DFT results

Task: estimate the r2SCAN meta-GGA result for RbNi₂S₃ (R3̄m, No. 166).
Answer: n-type DOS effective mass 1.3 m_e, effective density of states in the conduction band at room temperature 3.6e+19 cm^-3, CB1–CB2 separation 0.53 eV, mh* 9.8 m_e, mdh* 22 m_e and valence-band effective DOS at room temperature 2.6e+21 cm^-3

Q: What does r2SCAN+rVV10 give for SrBr2 (P4/n)?
A: The n-type DOS effective mass is 0.69 m_e, the effective density of states in the conduction band at room temperature is 1.4e+19 cm^-3, the CB1–CB2 separation is 0.21 eV, the mh* is 1.7 m_e, the mdh* is 2.8 m_e and the valence-band effective DOS at room temperature is 1.2e+20 cm^-3.